Simulation summary

According to r2SCAN, CVW [P3m1, #156] has an ε2^inter(0.5 eV) of 29, an ε2^inter(0.75 eV) of 24, an ε2^inter(1 eV) of 32, an ε2^inter(1.25 eV) of 39, an ε2^inter(1.5 eV) of 26 and an ε2^inter(2 eV) of 21. According to r2SCAN, Zr4Al2S [C2/m] has an unsigned quadrupole coupling constant (QCC) of S of 2.29 MHz and a highest NQR transition frequency for S of 1.14 MHz. At the r2SCAN level, AsRh5Zr2 [Pbam, #55] shows a λ at the reflectance dip of 420 nm and a reflectance at the dip of 52 %. At the r²SCAN+U level, Cr2MnO6Zn [R3, #146] (at 300 K) shows an intragrain lattice thermal conductivity along a for a grain size of 100 nm of 7.2 W/mK, a phonon thermal conductivity in the b direction inside one 100 nm grain of 7.2 W/mK and a lattice thermal conductivity along the c axis within a single 100 nm grain of 6.4 W/mK. According to LDA, Ge2S4SnTe2 [Cm, #8] has a N(E) within ~0.2 eV of EF of 0.226 states/eV per atom. According to HSE06, CrCu13Ge3S16 colusite has a calculated bandgap Eg for a single spin orientation of 0.42 eV. At the r2SCAN level, K2ThRe2N6 [C2/m] shows an electron band mass of 0.81 m₀. At the r2SCAN level, As2FrO8Ta [C2/m, #12] shows an average Bader charge of Fr of 0.94 e, an average Bader charge of Ta of 3.14 e, an average Bader charge of As of 2.87 e and an average Bader charge of O of -1.23 e. According to r2SCAN, amorphous GeTeSeS (atomic ratio Ge:Te:Se:S = 32:10:30:28) (remark: a learned potential made the glass) has an εs of 8.756. At the r²SCAN+rVV10 level, La2NpSe6Tl3 [C2/m, #12] shows an electron band mass of 1.40 m₀. At the r2SCAN level, Ca2Ag [Pnma] shows an ε2^inter(0.5 eV) of 93, an ε2^inter(0.75 eV) of 39, an ε2^inter(1 eV) of 23, an ε2^inter(1.25 eV) of 14, an ε2^inter(1.5 eV) of 8.8 and an ε2^inter(2 eV) of 4.8. At the r²SCAN with HSE06 band edges level, an Ag-on-Bi antisite defect (Ag_Bi) in Ag3BiO3 [I4_1, #80] (site 8b at 0.1 0.78 0.63) shows an unpaired electron count at charge 0 of 0.00, an unpaired electron count at charge -1 of 1 and an unpaired electron count at charge -2 of 0.00. According to rVV10, cinnabar-type mercury monoxide (+4.5% biaxial strain in the (11-20) plane, other dimensions held) has a lowest q = 0 optical phonon frequency ν_opt (minus sign if imaginary) of 31.06 1/cm. At the HSE06+D3 level, Sb4S3Se2Te [P3m1] (-1.5% uniaxial strain along [1-100]) shows a ⟨ε⊥⟩ of 0.492 %. According to HSE06, Ba2GdO6U [Fm-3m, #225] has a calculated lowest direct bandgap of 3.91 eV. At the r²SCAN+rVV10 level, C30H22Co2N4O10 [P-1] shows a calculated lowest direct bandgap of 1.76 eV.